{"formula": "LiZnSbO4", "sg": "I-4", "xc": "HSE06", "conventional cell volume [Å³]": 199.2, "number of formula units Z": 2}
{"formula": "PbAlBHfSe6", "sg": "R3", "xc": "r²SCAN", "unit cell volume (hexagonal axes, 30 atoms) [Å³]": 781.3}
{"formula": "Y4BBr5", "sg": "C2/m", "xc": "r2SCAN+rVV10", "conventional cell volume [Å³]": 535.0, "number of atoms in the cell": 20}
{"formula": "GaInS3", "sg": "P6_1", "xc": "PBEsol", "volume of the unit cell (Z = 6) [Å³]": 699.8}
{"formula": "NbHfSrBaO6", "sg": "F-43m", "xc": "r²SCAN", "cell volume V (40 atoms) [Å³]": 554.7}
{"formula": "Ru3LiC", "sg": "Pm-3m", "xc": "r²SCAN", "unit cell volume [Å³]": 63.48, "number of formula units Z": 1, "volume per atom [Å³]": 12.70}
{"formula": "lead dibromide", "sg": "Cmce", "xc": "LDA", "unit cell volume [Å³]": 403.8, "number of atoms in the cell": 12}
{"formula": "MgNaHBr2", "sg": "Pmmm", "xc": "MACE-MPA-0 (machine-learned potential)", "unit cell volume (Z = 1) [Å³]": 107.5}
{"formula": "InZnAgS3", "sg": "Cm", "xc": "r²SCAN", "unit-cell volume [Å³]": 273.6, "number of formula units Z": 2}
{"formula": "V3Mo3Ge2", "sg": "R32", "xc": "HSEsol", "cell volume V (hexagonal axes, 24 atoms) [Å³]": 326.0}
{"formula": "GaInTi6", "sg": "Pmma", "xc": "r²SCAN", "cell volume V [Å³]": 275.7, "number of formula units Z": 2, "volume per atom [Å³]": 17.23}
{"formula": "Mn4Nb5P4", "sg": "I4/m", "xc": "r²SCAN", "cell volume (Z = 2) [Å³]": 358.5}
{"formula": "ZnIrZr", "sg": "Pnma", "xc": "PBEsol", "cell volume V [Å³]": 200.5, "number of formula units Z": 4, "volume per atom [Å³]": 16.71}
{"formula": "Mg2Cd3S3Te2", "sg": "I-4m2", "xc": "PET-OMAD-S (machine-learned potential)", "volume of the conventional unit cell [Å³]": 551.3, "number of formula units Z": 2, "volume per atom [Å³]": 27.57}
{"formula": "TlLu3C", "sg": "Pm-3m", "xc": "PBEsol", "conventional cell volume (5 atoms) [Å³]": 105.0}
{"formula": "RhCu3Sc2Si4", "sg": "C222", "xc": "HSE06", "unit cell volume [Å³]": 297.2, "number of formula units Z": 2}
{"formula": "LaGeO6P", "sg": "P-1", "xc": "r2SCAN+rVV10", "unit cell volume (Z = 8) [Å³]": 809.3, "volume per atom [Å³]": 11.24}
{"formula": "SnSrSe2", "sg": "Pmc2_1", "xc": "PBEsol", "conventional cell volume (8 atoms) [Å³]": 229.9}
{"formula": "Pb4LiRb3", "sg": "Cmcm", "xc": "r²SCAN", "cell volume [Å³]": 1269, "number of formula units Z": 4}
{"formula": "VNbHf2O8F2", "sg": "Cm", "xc": "PBEsol", "cell volume V [Å³]": 466.6, "number of formula units Z": 2}
{"formula": "Ni9La2Ca", "sg": "R3m", "xc": "r²SCAN", "unit cell volume (hexagonal axes, Z = 3) [Å³]": 531.4}
{"formula": "Pb2SeS", "sg": "R-3m", "xc": "r2SCAN+rVV10", "volume of the conventional unit cell (hexagonal axes) [Å³]": 330.8, "number of formula units Z": 3, "volume per atom [Å³]": 27.57}
{"formula": "Al5Mo", "sg": "P321", "xc": "PET-OMAD-S (machine-learned potential)", "unit-cell volume [Å³]": 909.1, "number of formula units Z": 10}
{"formula": "Ga2AlN3", "sg": "Imm2", "xc": "PBEsol", "cell volume (Z = 2) [Å³]": 132.8, "volume per atom [Å³]": 11.07}